crystal, symmetry, case, method, result
tetragonal ZnIn2Ba3, "P4/mmm, no. 123", keeping the Ba3Mg2Zn lattice, HISS+SOC, DOS within ~0.2 eV of EF 0.704 states/eV per atom
tetragonal Ir4Sc5Mg, "P4/mmm, no. 123", -, LDA, DOS within ~0.2 eV of EF 0.369 states/eV per atom
rhombohedral AsTe2, "R-3m, no. 166", keeping the AsSe2 lattice, r2SCAN+D4, DOS within ~0.2 eV of EF 0.523 states/eV per atom
monoclinic Sn2Au3Pd2, "C2/m, no. 12", -, HSE06, DOS within ~0.2 eV of EF 0.233 states/eV per atom
Ni2GaAl, Fm-3m, -, LDA, DOS within ~0.2 eV of EF 0.402 states/eV per atom; mean Fermi velocity ⟨vF⟩ 7.466 10⁵ m/s
CaCd4Zn2, I4/mmm, -, WC, DOS within ~0.2 eV of EF 0.289 states/eV per atom
hexagonal AlCuNiZr, "P-6m2, no. 187", -, PBEsol, DOS within ~0.2 eV of EF 0.615 states/eV per atom; G_Hill 70.08 GPa; Young's modulus E in the Hill approximation 182.1 GPa; energy per atom referenced to the F-43m structure 4.48 meV/atom; Poisson's ratio νH in the Hill approximation 0.299; longitudinal sound velocity vl (polycrystalline) 5.988 km/s
monoclinic Mg2SiGe2, "Cm, no. 8", -, PBEsol, DOS within ~0.2 eV of EF 0.266 states/eV per atom; G_Hill 14.50 GPa; Young's modulus E in the Hill approximation 39.92 GPa; Poisson's ratio νH in the Hill approximation 0.376; longitudinal sound velocity vl (polycrystalline) 4.543 km/s; vt (polycrystal) 2.024 km/s